First-principles data

At the PET-OMat-S (machine-learned potential) level, alpha-LiAlO₂ shows a volume of the conventional unit cell (hexagonal axes, Z = 3) of 99.06 Å³.